Simulation summary

crystal & symmetry & system & functional & result \\
\hline
EuZrF7 & P2_1, no. 4 & Eu-151 Mossbauer data & r²SCAN & Eu isomer shift δ (vs. EuF3) 1.9 mm/s \\
Fr2NaEuF6 & Fm-3m, no. 225 & Eu-151 Mossbauer data & r²SCAN & Eu isomer shift δ (vs. EuF3) 2.4 mm/s \\
Eu3Ni6Si2 & Im-3m & 151Eu Mössbauer spectrum & r²SCAN & Eu isomer shift δ (vs. EuF3) -2.7 mm/s; electric quadrupole interaction parameter eQV_zz for europium 29.12 mm/s; europium electric field gradient (Vzz) 23.2 ×10²¹ V/m²; EFG asymmetry parameter η at the Eu site 0.00 \\